Simulation summary

| Compound | Symmetry | Method | Result |
|---|---|---|---|
| Ba5Ga2Al3Ge | P-6m2 | r2SCAN | E_hull 0.0 meV/atom; cohesive energy Ec 3.26 eV per atom; density of states at the Fermi level 0.24 per eV per atom; band-structure Sommerfeld coefficient γ_band 6.3 mJ/(mol K²); crystallographic density Dx 4.85 g/cm^3 |
| SrMg2(AsO4)2 | P-1, triclinic | r2SCAN | heat capacity at constant volume (50 K) 36 J/(mol K); heat capacity at constant volume (100 K) 99 J/(mol K); heat capacity at constant volume (200 K) 187 J/(mol K); heat capacity at constant volume (298 K) 235 J/(mol K); heat capacity at constant volume (600 K) 294 J/(mol K); heat capacity at constant volume (1000 K) 312 J/(mol K) |
| CrW2CN2 | I4/mmm | PBEsol+DMFT | electronic specific-heat coefficient γ 14.814 mJ/(mol K²) |
| Sr3Zn8Ga3 | C2/m | r2SCAN | E_hull 78 meV/atom; cohesive energy Ec 2.12 eV per atom; density of states at the Fermi level 0.36 per eV per atom; band-structure Sommerfeld coefficient γ_band 12.0 mJ/(mol K²); crystallographic density Dx 5.92 g/cm^3 |
| Co5Pd3 | Pmm2, orthorhombic | PBEsol+DMFT | electronic specific-heat coefficient γ 210.88 mJ/(mol K²) |
| Ti3NiPd2 | Cmmm, orthorhombic | r2SCAN | E_hull 50 meV/atom; cohesive energy Ec 4.94 eV per atom; density of states at the Fermi level 0.96 per eV per atom; band-structure Sommerfeld coefficient γ_band 13.62 mJ/(mol K²); crystallographic density Dx 7.79 g/cm^3 |
| FeCo5Al6 | Cmmm | r2SCAN | E_hull 9 meV/atom; cohesive energy Ec 4.63 eV per atom; density of states at the Fermi level 0.18 per eV per atom; band-structure Sommerfeld coefficient γ_band 5.3 mJ/(mol K²); crystallographic density Dx 6.29 g/cm^3 |
| CaRhPdGe2 | I-4m2, tetragonal | r2SCAN | E_hull 31 meV/atom; cohesive energy Ec 4.64 eV per atom; density of states at the Fermi level 0.53 per eV per atom; band-structure Sommerfeld coefficient γ_band 6.20 mJ/(mol K²); crystallographic density Dx 7.21 g/cm^3 |